crystal & symmetry & functional & crystallographic density D_x [g/cm³] & formation energy ΔE_cp relative to the most competing phases [meV/atom] & cohesive energy (E_coh) [eV per atom] \\
\hline
Be1 Ca7 F48 Nb8 & P1, no. 1 & r²SCAN & 3.10 & 51 & 5.32 \\